First-principles data

| Compound | Space group | System | Theory | Longitudinal elastic constant supplied to AMSET [GPa] |
|---|---|---|---|---|
| Cs2KSb | P63/mmc | temperature: 300, bands: hse06, carriers: holes, doping: 19 | strained cells' stresses (r²SCAN+rVV10) | 21 |